First-principles data

Calculations on In at the Cd position in tetragonal CdBeS<sub>2</sub> [I-42d] with r²SCAN with HSE06 band edges yield a number of unpaired electrons in the +1 charge state of 0.00, a number of unpaired electrons in the 0 charge state of 1 and a number of unpaired electrons in the -1 charge state of 0.00.
Calculations on F at the O position in rhombohedral barium orthovanadate [R-3m] (6c site (0, 0, 0.33)) with r²SCAN with HSE06 band edges (remark: further charges may be stable) yield a number of unpaired electrons in the +1 charge state of 0.00 and a number of unpaired electrons in the 0 charge state of 1.
Calculations on a Si interstitial in orthorhombic magnesium silicon nitride [Pna2<sub>1</sub>] with r²SCAN with HSE06 band edges yield a number of unpaired electrons in the +4 charge state of 0.00, a number of unpaired electrons in the +2 charge state of 0.00, a number of unpaired electrons in the +1 charge state of 1, a number of unpaired electrons in the 0 charge state of 0.00, a number of unpaired electrons in the -1 charge state of 1 and a number of unpaired electrons in the -2 charge state of 0.00.
With r²SCAN with HSE06 band edges, we obtain for Al at the Zn position in monoclinic ZnAu<sub>2</sub>F<sub>8</sub> [P2<sub>1</sub>/c] (remark: further charges may be stable) a number of unpaired electrons in the +1 charge state of 0.00 and a number of unpaired electrons in the 0 charge state of 1.
With r²SCAN with HSE06 band edges, we obtain for interstitial Ni in α-Al2O3 [R-3c] a number of unpaired electrons in the +4 charge state of 0.00, a number of unpaired electrons in the +3 charge state of 1, a number of unpaired electrons in the +2 charge state of 2, a number of unpaired electrons in the +1 charge state of 1, a number of unpaired electrons in the 0 charge state of 0.00 and a number of unpaired electrons in the -2 charge state of 0.00.
Calculations on N at the O position in melilite-type Ba<sub>2</sub>ZnGe<sub>2</sub>O<sub>7</sub> (2c site (0, 0.5, 0.84)) with r²SCAN with HSE06 band edges yield a number of unpaired electrons in the +2 charge state of 1, a number of unpaired electrons in the +1 charge state of 0.00, a number of unpaired electrons in the 0 charge state of 1 and a number of unpaired electrons in the -1 charge state of 0.00.
With r²SCAN+rVV10 with HSE06 band edges, we obtain for N at the Se position in orthorhombic CsTbZnSe<sub>3</sub> [Cmcm] (4c site (0, 0.95, 0.25)) (remark: further charges may be stable) a number of unpaired electrons in the 0 charge state of 1 and a number of unpaired electrons in the -1 charge state of 0.00.
Calculations on O at the Sb position in half-Heusler ScNiSb with r²SCAN with HSE06 band edges yield a number of unpaired electrons in the 0 charge state of 1 and a number of unpaired electrons in the -1 charge state of 0.00.